Compound & Space group & System & Method & Result \\
\hline
IrTe6Ti3 & R-3 & Ir-193 Moessbauer spectrometry & r2SCAN & δ(Ir) relative to metallic Ir -1.77 mm/s \\
scandium nitride (100)/cubic lanthanum oxide (110) & - & - & r²SCAN+rVV10 & work per unit area to separate the interface into two free surfaces 0.922 J m-2; d_min (film–substrate) 2.17 Å; interface dipole potential step ΔV 1.44 eV \\